{"formula": "monoclinic Ta2MnCa2O8", "sg": "C2/c", "case": "(110) slab, top layer CaO, then O", "xc": "r2SCAN+U", "out-of-plane displacement of outer oxygen atoms (positive away from the slab centre) [Å]": 0.17, "out-of-plane displacement of outer calcium atoms (positive away from the slab centre) [Å]": 0.03}
{"formula": "half-Heusler ScPdSb", "sg": "F-43m", "case": "(110) surface, ending in ScPdSb over ScPdSb", "xc": "r2SCAN meta-GGA", "out-of-plane displacement of outer scandium atoms (positive away from the slab centre) [Å]": -0.14, "out-of-plane displacement of outer palladium atoms (positive away from the slab centre) [Å]": -0.16, "out-of-plane displacement of outer antimony atoms (positive away from the slab centre) [Å]": 0.13}
{"formula": "hexagonal SnZnNd", "sg": "P63/mmc", "case": "(0001) slab, top layer half a plane of Nd, then Sn", "xc": "r2SCAN meta-GGA", "out-of-plane displacement of outer neodymium atoms (positive away from the slab centre) [Å]": -0.44}
{"formula": "triclinic C2H5KN3O3PS2", "sg": "P-1", "case": "(010) slab, top layer H, then HO", "xc": "r2SCAN+rVV10", "out-of-plane displacement of outer hydrogen atoms (positive away from the slab centre) [Å]": -0.23}
{"formula": "paratellurite (TeO2)", "case": "(101) slab, top layer Te, then O", "xc": "r2SCAN meta-GGA", "out-of-plane displacement of outer tellurium atoms (positive away from the slab centre) [Å]": -0.18}
{"formula": "C14 SrMg2", "sg": "P63/mmc", "case": "(10-10) surface, ending in Sr2Mg over 2 Mg", "xc": "r2SCAN meta-GGA", "out-of-plane displacement of outer magnesium atoms (positive away from the slab centre) [Å]": -0.08, "out-of-plane displacement of outer strontium atoms (positive away from the slab centre) [Å]": 0.01}
{"formula": "Ag2HgSnTe4", "sg": "I-42m", "case": "(001) surface, ending in half a plane of Ag over 2 Te", "xc": "r2SCAN+rVV10", "out-of-plane displacement of outer silver atoms (positive away from the slab centre) [Å]": -1.41}
{"formula": "rhombohedral BiTlTe2", "sg": "R-3m", "case": "(10-14) slab, top layer Te, then TlBi", "xc": "r2SCAN+rVV10", "out-of-plane displacement of outer tellurium atoms (positive away from the slab centre) [Å]": -0.02}
{"formula": "orthorhombic GaLiSiO4", "sg": "Pna21", "case": "(210) slab, top layer O, then GaO", "xc": "r2SCAN meta-GGA", "out-of-plane displacement of outer oxygen atoms (positive away from the slab centre) [Å]": -0.20}
{"formula": "monoclinic ordered InTe0.75Se0.25", "sg": "P2/c", "case": "(10-1) slab, top layer In4Te3Se, then In4Te3Se", "xc": "r2SCAN+rVV10", "out-of-plane displacement of outer tellurium atoms (positive away from the slab centre) [Å]": 0.30, "out-of-plane displacement of outer selenium atoms (positive away from the slab centre) [Å]": 0.02}
{"formula": "rhombohedral Co2Fe2Ge", "sg": "R-3m", "case": "(0001) slab, top layer half a plane of Ge, then Co", "xc": "r2SCAN meta-GGA", "out-of-plane displacement of outer germanium atoms (positive away from the slab centre) [Å]": -0.12}
{"formula": "antifluorite Mg2Ge", "case": "(110) slab, top layer half a plane of Mg2Ge, then Mg2Ge", "xc": "r2SCAN meta-GGA", "out-of-plane displacement of outer magnesium atoms (positive away from the slab centre) [Å]": -0.12, "out-of-plane displacement of outer germanium atoms (positive away from the slab centre) [Å]": 0.04}